r2SCAN gives TaVSb4 (space group Cm) a rigidity modulus of 72.1 GPa, an elastic modulus of 171 GPa, a Poisson's ratio of 0.19, a ρ of 9.11 g/cm3, a bulk modulus (K) of 90.1 GPa and a universal elastic anisotropy (AU) of 0.45.
r2SCAN+rVV10 predicts that Ag (111) (Fm-3m) deposited on Al2O3 (01-12) (R-3c) (remark: this method failed a lab check: work of separation) has a work of interfacial separation of 0.87 J m⁻².
HSE06 predicts that Ca5MgTe5S (space group Cm) ((100) biaxial strain, ε = -0.75%) has a computed band gap of 2.35 eV.
r2SCAN predicts that ZrSb (space group Cmcm) has a bulk modulus (K) of 92.7 GPa.